formula  symmetry  functional  result
GeSc2Se2Te2  Imm2, #44  GGA-PBEsol  volume of the unit cell 355.0 Å³; number of atoms in the cell 14; volume per atom 25.36 Å³
Li3MoO4  I-42m, #121  r²SCAN  cell volume (Z = 8) 576.0 Å³
wurtzite cuprous hydride  -  GGA-PBEsol  unit cell volume 31.17 Å³; number of atoms in the cell 4
Co5Te8  C2/m, #12  GGA-PBEsol  volume of the unit cell 527.2 Å³; number of formula units Z 2
ZnSc2Se4  Fd-3m  r²SCAN  conventional cell volume (Z = 8) 1331 Å³
Cd2ZrO4  P4_322, #95  GGA-PBEsol  cell volume V 397.2 Å³; number of atoms in the cell 28
TaMoRuCo  Pmmm, #47  PET-OMat-S (machine-learned potential)  volume of the unit cell (Z = 1) 57.97 Å³; volume per atom 14.49 Å³
RbNbO3 (rubidium niobate)  R3m, #160  GGA-PBEsol  volume of the conventional unit cell (hexagonal axes, Z = 3) 201.4 Å³
CuGeF6  R-3, #148  r²SCAN  unit-cell volume (hexagonal axes, 24 atoms) 279.2 Å³
AlVSeS3  P2_1, #4  r²SCAN+rVV10  volume of the conventional unit cell (Z = 2) 303.2 Å³
TlCa5Co2(SeO3)8  P2/c, #13  r²SCAN+U  conventional cell volume 1314 Å³; number of formula units Z 2
NbVB6  Cm, #8  SOGGA  volume of the unit cell (Z = 2) 132.0 Å³; volume per atom 8.248 Å³
CsSnF3  Pm-3m  GGA-PBE  volume of the conventional unit cell (Z = 1) 109.4 Å³
Zr3ScAg4  I4mm, #107  HSE  cell volume V (Z = 2) 322.0 Å³
HfZrMo4N6  C2/m  PET-OMat-S (machine-learned potential)  unit cell volume 262.5 Å³; number of formula units Z 2
SrPtCuGa2  P4/nmm, #129  GGA-PBEsol  unit-cell volume 189.8 Å³; number of atoms in the cell 10
Cd2Zn4TeSSe4  P1  Stillinger-Weber (force field)  volume of the conventional unit cell 297.7 Å³; number of atoms in the cell 12
Ce2Ir3Be  R-3m, #166  r²SCAN  cell volume V (hexagonal axes) 306.7 Å³; number of formula units Z 3
ZnIn5S8  F-43m, #216  r²SCAN  conventional cell volume 1272 Å³; number of atoms in the cell 56; volume per atom 22.72 Å³
Pd5SnP  P4/mmm, #123  GGA-PBEsol  unit-cell volume (7 atoms) 107.0 Å³; volume per atom 15.28 Å³
BaTh2Au2  I4/mmm, #139  r²SCAN  cell volume V (Z = 2) 298.1 Å³
Bi3O4Cl  C2/c, #15  optB86b-vdW  unit cell volume (32 atoms) 596.8 Å³
ScPt2Ni  P4/mmm, #123  SevenNet-l3i5 (machine-learned potential)  conventional cell volume 60.51 Å³; number of formula units Z 1; volume per atom 15.13 Å³
VAl2  P6/mmm, #191  TM  unit cell volume (3 atoms) 43.14 Å³